DFT results

Ti6WMoC4 (space group R3m) by HSE03+SOC -> electronic density of states near the Fermi level (within about 0.4 eV) 0.583 states/eV per atom
CaTiVIr2 (space group I-4m2) by r2SCAN -> PDOS(EF) of calcium 3d orbitals per eV per atom of Ca 0.34, PDOS(EF) of titanium 3d orbitals per eV per atom of Ti 0.79, PDOS(EF) of vanadium 3d orbitals per eV per atom of V 1.41, PDOS(EF) of iridium 5d orbitals per eV per atom of Ir 0.22
TiSnS3 (space group Pnma), (101) face, top layer Sn, then S and S by r²SCAN+rVV10 -> unoccupied surface-state depth (Ec − Ess) 0.13 eV, azimuthally averaged tensile surface stress 0.1 N/m
Ba3P4O13 (space group P1) by r2SCAN -> mean Bader atomic volume of barium 24.5 Å^3, mean Bader atomic volume of phosphorus 2.8 Å^3, mean Bader atomic volume of oxygen 16.8 Å^3
CaPd4Pt2 (space group I4/mmm) by r2SCAN -> cell volume per atom 17 Å³ per atom
Na2HgTe (space group Fm-3m) by r2SCAN -> calculated minimum vertical band gap 1.183 eV
BaAu2F12 (space group P-4m2) by rev-vdW-DF2 -> calculated band gap 1.8 eV
non-crystalline Si-B-O-N (cation ratio Si:B = 75:25, N/(N+O) = 0.51) by r²SCAN+rVV10 (remark: a learned potential made the glass) -> longitudinal sound velocity 8.04 km s⁻¹, transverse sound velocity 4.66 km s⁻¹
YBiS3 (space group P2_1/m) by r²SCAN+rVV10 -> constant-volume specific heat capacity at 298 K 0.295 J/g·K
CrSbF10 (space group P2_1/c) by r²SCAN+U+rVV10 -> Vzz(Cr) 2.31 ×10²¹ V/m², quadrupole asymmetry parameter for chromium 0.97, Cr quadrupolar coupling magnitude 8.36 MHz, highest Cr NQR frequency 4.80 MHz
C9H15N3O (space group P-1) by r²SCAN+rVV10 -> hole effective mass at 6° from the normal to the ab plane 4.4 m_0, hole effective mass at 6° from [110] 5.0 m_0
Pt8Al2Si (space group C2/m) by r2SCAN -> rigidity modulus 58.4 GPa, modulus of elasticity in tension 160 GPa, Poisson's ratio ν 0.37, density 16.4 g/cm3, bulk modulus (K) 206 GPa, A^U 1.0
Pb2CdO2Cl2 (space group C2/m) by r²SCAN+rVV10 -> valence-band density-of-states effective mass 1.5 m_0, valence-band effective DOS at 300 K 4.8e+19 per cm³, ΔE(VB1–VB2) 0.68 eV
orthorhombic potassium cadmium fluoride by HSE06 -> ion-clamped dielectric constant 2.16, refractive index n 1.47, birefringence δ 0.001, below-bandgap Fresnel reflectance 0.036, electronic polarizability 5.37 Å³ per formula unit [experiment: refractive index 1.46 (at 589 nm)]
C20H13ClO2S (space group P-1) by r²SCAN + spin-orbit coupling -> valence-band spin splitting 0.00 meV, α (VB spin splitting) 0.00 eV Å, conduction-band spin splitting 0.00 meV, spin-splitting parameter α of the conduction band 0.00 eV Å
K2AsH (space group Cmcm) by r²SCAN+rVV10 -> conduction-band density-of-states effective mass 0.30 m_0, CB effective density of states at 300 K 4.2e+18 per cm³, E_CB2 − E_CB1 0.56 eV, mh* 3.5 m_0, valence-band density-of-states effective mass 6.2 m_0, valence-band effective DOS at 300 K 3.9e+20 per cm³
NaAlPH (space group P6_3mc), under 10 GPa pressure by MACE-MPA-0 (machine-learned potential) -> cell volume per atom 15 Å³ per atom
Ca3NiGa3Ge2 (space group P-62m) by r2SCAN -> color coordinate L* 81, redness (a*) -3, CIELAB b* (+ yellow, − blue) 6, CIELAB chroma C* 7
Er4BiSb3 (space group Pm-3m), (100) face, slab: large by RPBE -> Ead of H using RPBE 0.82 eV, RPBE adsorption energy of CO -0.50 eV, energy of adsorption of H minus that of CO using the Hammer–Hansen–Nørskov revised PBE (RPBE) functional 1.32 eV
Na6ZnBr6Cl2 (space group Fm-3m) by r²SCAN+rVV10 -> Vzz(Na) -0.25 ×10²¹ V/m², quadrupole asymmetry parameter for sodium 0.10, Na quadrupolar coupling magnitude 0.626 MHz, highest Na NQR frequency 0.314 MHz, Vzz(Zn) 0.00 ×10²¹ V/m², Vzz(Br) 11.4 ×10²¹ V/m²
half-Heusler HfPtGe, (110) face by r2SCAN -> E_surf 2.2 J/m²
RbTlWS4 (space group P2_1/m) by r²SCAN+rVV10 -> hole mass along the b-axis 0.69 m_0, hole effective mass along a 2.5 m_0, out-of-plane hole effective mass (⊥ ab) 18 m_0
PrAuCd (space group P-62m), (10-11) face by r2SCAN -> E_surf 1.0 J/m²
EuY2O4I (space group P4/mmm) by r2SCAN -> bulk modulus B0 65 GPa